Simulation summary

| Crystal | Space group | Case | Method | Remark | Result | lab value |
|---|---|---|---|---|---|---|
| Rh5Ge2Si | Pbam | - | r²SCAN | - | Fermi-level DOS projected onto Rh 4d orbitals (per eV per Rh atom) 0.76; Fermi-level DOS projected onto Ge 4s orbitals (per eV per Ge atom) 0.041; Fermi-level DOS projected onto Ge 4p orbitals (per eV per Ge atom) 0.18; Fermi-level DOS projected onto Si 3p orbitals (per eV per Si atom) 0.19 | - |
| Hf2AlSi2 | P4/mbm | - | r²SCAN | - | enthalpy of formation -0.57 eV per atom | - |
| RbLiNpO3 | Cmcm | - | r2SCAN+U | - | E above hull 0.0 meV atom⁻¹; mass per unit volume 6.39 g/cc | - |
| NiCu | I4_1/amd | - | r²SCAN | - | unscreened plasma energy of the conduction electrons 5.89 eV; lowest bare plasma energy over all polarisations 5.75 eV; lowest plasmon excitation energy 4.88 eV; width of the transparent window on the high-energy side of the plasmon 0.00 eV; quasi-static Q_LSPR (−ε_1/ε_2) at 633 nm 0.67; solar absorptance of an opaque sample 31 % | - |
| YPt7Bi2P2 | I4/mmm | - | r²SCAN | - | mean Y Bader volume 12.1 Å3; mean Pt Bader volume 20.6 Å3; mean Bi Bader volume 24.2 Å3; mean P Bader volume 15.0 Å3 | - |
| Cr4SnS8 | F-43m | - | r²SCAN | - | enthalpy of formation -0.90 eV per atom | - |
| C2As2F12N2Te4 | P2_1/c | - | HISS | doubtful | electron band mass 3.32 m_e | - |
| film of largely disordered Ca on Al2O3, with 4.5 interfacial O atoms per nm² | - | - | r2SCAN with HSE06 band edges | a learned potential made the glass; doubtful | Schottky barrier Φ_p 5.417 eV | - |
| Ca(PF6)F | P-1 | - | r²SCAN | - | conduction-band Fröhlich electron–phonon coupling constant 4.49; polaron binding energy for electrons 251 meV; polaron effective mass m*_p (electron) 2.0 m_e; Fröhlich α (holes) 37.1; average longitudinal optical (LO) phonon energy 52 meV | - |
| NbMo2Te2Se4 | P3m1 | - | r2SCAN+rVV10 | - | J_s 0.047 T; spin polarization at E_F 19 % | - |
| BaAl3Br12 | R3c | - | r2SCAN+rVV10 | - | DOS at the Fermi level 0.78 per eV per atom | - |
| Li2BaGeTeS3 | Cm | - | r2SCAN+rVV10 | - | conduction-band effective mass at 5° from the a axis 0.38 m_e; electron effective mass along the b axis 0.48 m_e; electron effective mass m_e* at 5° from the (001) normal 0.52 m_e | - |
| NdMg2(110)/Gd3Ga5O12(110) | - | - | r2SCAN+rVV10 | - | d_min (film–substrate) 2.02 Å; dipole potential step across the interface 0.74 eV | - |
| RbAl6Si2F27 | R32 | - | HSE | - | calculated minimum vertical gap between the valence and conduction bands 9.43 eV | - |
| R-Nb2O5 | C2/m | - | HSE06+D3(BJ) | - | calculated VBM–CBM gap 3.79 eV | Nb2O5 (U3O8 type): band gap 3.3 eV |
| B3 MgS | - | - | HSE06+D3 | - | enthalpy of formation -1.60 eV per atom | MgS (Fm-3m): formation enthalpy -347 kJ/mol (298 K) |
| C7H3KN2O6 | C2/c | - | r2SCAN+rVV10 | - | incompressibility 18 GPa | - |
| LaAgN | P4/nmm | - | AM05 | - | calculated VBM–CBM gap 0.00 eV | - |
| Co2Si(100)/IrO2(110) | - | - | r2SCAN+rVV10 | - | work of separation per unit area 3.55 J m-2; d_min (film–substrate) 1.77 Å; contact potential difference -1.98 eV | - |
| Ba2NCl | R-3m | hole transport | HSE06 with spin–orbit coupling | - | Seebeck coefficient α for a doping density of 1e+18/cm³ at 300 K 700 μV K⁻¹; Seebeck coefficient α for a doping density of 1e+19/cm³ at 300 K 502 μV K⁻¹; Seebeck coefficient α for a doping density of 1e+20/cm³ at 300 K 306 μV K⁻¹; Seebeck coefficient α for a doping density of 1e+21/cm³ at 300 K 130 μV K⁻¹ | - |
| Sr2CoZrO6 | Fm-3m | - | r2SCAN+U | - | net spin moment 0.00 μB per atom | - |
| SrZn2SnGe | I4mm | - | r²SCAN | - | L* 78; a* value 1; CIE b* -7; metric chroma C*_ab 7 | - |
| SrPtSb | P-6m2 | - | r²SCAN | - | superconducting gap parameter Δ 0.12 meV; London penetration depth λ_L 51 nm; coherence length 840 nm; renormalized Sommerfeld coefficient γ_0(1 + λ_ep) 5.0 mJ/(K² mol of formula units); DOS at E_F summed over both spin channels 0.46 per eV per atom; ħΩ_p 4.8 eV | - |
| PbPtS | P213 | temperature: 300 | r²SCAN | - | largest eigenvalue of κ_lat (r2SCAN, phonon BTE, T = 300 K) 8.12 W/(m·K); κ_L (avg., isotopically pure, 300 K, r2SCAN-BTE) 8.21 W/(m·K); four-phonon contribution to the total scattering rate of heat-carrying phonons at 300 K (BTE, r2SCAN) 11.0 %; Λ at κ_cum/κ_L = 0.5 (r2SCAN phonon BTE, 300 K) 102.3 nm; lattice thermal conductivity κ_a at 300 K from r2SCAN BTE calculations 8.12 W/(m·K); κ_lat,b (300 K, BTE, r2SCAN) 8.12 W/(m·K) | - |
| Li2ZnGeO4(010) surface | Pmn2_1 | - | GGA-PBEsol | - | E_surf 0.49 J m-2 | - |
| Cs2TaBr4I2 | I4/mmm | - | SevenNet-l3i5 (machine-learned potential) | without LO-TO splitting | ω_max(Γ) 181 cm-1 | - |
| KGaGeSe3 | Cmcm | - | r2SCAN with spin–orbit coupling | - | spin-splitting energy ΔE (VB) 0.00 meV; VB spin-splitting coefficient α 0.00 eV Å; spin splitting Δ_CB 0.00 meV; spin-splitting parameter α of the conduction band 0.00 eV Å | - |
| LuCo6Ge6 | P6/mmm | - | r²SCAN | - | Fermi-level DOS projected onto Lu 5d orbitals (per eV per Lu atom) 0.17; Fermi-level DOS projected onto Lu 4f orbitals (per eV per Lu atom) 0.001; Fermi-level DOS projected onto Co 3d orbitals (per eV per Co atom) 0.37; Fermi-level DOS projected onto Ge 4s orbitals (per eV per Ge atom) 0.009; Fermi-level DOS projected onto Ge 4p orbitals (per eV per Ge atom) 0.097 | - |
| ZnCr2TiO6 | R3 | - | r2SCAN+U | - | effective density of states in the valence band at 300 K 3.5e+20 cm^-3; energy offset ΔE to the next same-spin valence band 0.00 eV; splitting between the highest spin-up and highest spin-down valence states 1.07 eV | - |
| Li4CdO3(132) surface | Imm2 | - | r²SCAN | - | E_surf 0.75 J m-2 | - |
| zincblende MgSe(110) surface | - | - | r2SCAN+rVV10 | - | surface electron affinity (semilocal DFT) 3.25 eV; surface ionisation potential from a semi-local functional 6.58 eV | - |
| Hf2PTe | P6_3/mmc | - | r²SCAN | - | DOS at the Fermi level 0.34 per eV per atom | - |